Crystal & Symmetry & Functional & Result \\
\hline
Al6TaNb & C2/m, no. 12 & PET-OMAD-S (machine-learned potential) & unit cell volume 249.9 Å³; number of atoms in the cell 16; volume per atom 15.62 Å³ \\
Heusler TaRu2Al & Fm-3m & r²SCAN & unit cell volume (16 atoms) 232.8 Å³ \\